Simulation summary

Crystal & Space group & Functional & Remark & Result \\
\hline
uranyl selenate & No. 14 & r2SCAN+D4 & - & net moment 0.00 μB/formula unit \\
In$_2$CdGeP$_4$ & No. 121 & HSE06+D3 & - & total magnetization 0.00 μB per formula unit \\
manganese sulfide & No. 119 & DFT-r2SCAN & - & total spin moment per formula unit 0.00 μB \\
Sr3Ir4In4 & I-43m & DFT-r2SCAN & - & total magnetic moment per formula unit 0.00 μB \\
W$_{31}$Ti & No. 225 & DFT-r2SCAN & - & magnetic moment 0.00 μB/formula unit \\
orthorhombic yttrium orthoferrite & No. 62 & DFT-r2SCAN & other calculations of this phase find no net moment & net moment 5.00 μB/formula unit \\
Ga$_2$La$_4$O$_9$ cuspidine & - & DFT-HSE06 & - & net moment per formula unit 0.00 μB \\
Pd$_5$Cs$_2$Se$_6$ & No. 166 & DFT-r2SCAN & - & total spin moment per formula unit 0.00 μB \\
CoMn$_3$ & No. 63 & DFT-r2SCAN & - & total magnetization 4.47 μB per formula unit \\
V$_4$SeTe$_7$ & No. 156 & r2SCAN+rVV10 & another spin order may be lower & total spin moment 4.00 μB/formula unit \\
VW12Mo11O48 & Cmmm & r2SCAN+U & - & magnetic moment per formula unit 47.00 μB \\
Ir$_2$La$_4$I & No. 166 & r2SCAN+rVV10 & - & magnetic moment 0.00 μB per formula unit \\
rubidium magnesium chloride & No. 194 & r2SCAN+rVV10 & - & magnetic moment 0.00 μB per formula unit \\
LaRhC2 & Amm2 & DFT-r2SCAN & - & total magnetic moment per formula unit 0.00 μB \\
Bi$_4$Sr$_2$BaKO$_{12}$ & No. 1 & DFT-r2SCAN & - & magnetic moment 0.00 μB per formula unit \\
Al$_2$PdIr$_2$FeTi$_2$ & No. 115 & LAK & another spin order may be lower & total magnetization 0.90 μB per formula unit \\
NaAgGa6 & P4/mmm & DFT-r2SCAN & - & magnetic moment 0.00 μB per formula unit \\
MgK$_4$F$_6$ & No. 167 & r2SCAN+rVV10 & - & total magnetic moment per formula unit 0.00 μB \\
Co$_3$Mn$_4$ & No. 139 & DFT-r2SCAN & - & total magnetic moment 0.00 μB per formula unit \\
Y$_3$SbTe$_6$ & No. 12 & r2SCAN+rVV10 & - & net moment per formula unit 0.00 μB \\
Re$_6$LaGe$_2$ & No. 123 & DFT-r2SCAN & - & net magnetic moment 0.00 μB/formula unit \\
VCrO$_5$ & No. 129 & r2SCAN+U & - & magnetic moment 0.00 μB/formula unit \\
InPt$_2$U & No. 139 & DFT-r2SCAN & - & total magnetic moment 0.00 μB per formula unit \\
YSmO$_2$Br$_2$ & No. 74 & r2SCAN+SOC & another spin order may be lower & total magnetic moment per formula unit 4.98 μB \\